Calculated properties

With r2SCAN, we obtain for BaZnF₄ in Cmc2₁, No. 36 a volume of the conventional unit cell of 355.7 Å³, a number of atoms in the cell of 24 and a volume per atom of 14.82 Å³.
Calculations on HfTaNb₂Ge₂ in I4mm, No. 107 with HSE06 yield a volume of the conventional unit cell (Z = 2) of 210.9 Å³.